Computed values

[r2SCAN+rVV10] orthorhombic SrNb6O16 (No. 38): unit-cell volume (Z = 2) = 589.4 Å³
[PBEsol] orthorhombic TlMnCl3 (No. 62): unit-cell volume (20 atoms) = 482.3 Å³
[MACE-MPA-0 (machine-learned potential)] tetragonal TaNbCrRu (No. 99): unit cell volume (Z = 1) = 61.63 Å³
[PET-MAD-S 1.6 (machine-learned potential)] Zn3Te2O (Cmc21): unit cell volume = 512.3 Å³, number of atoms in the cell = 24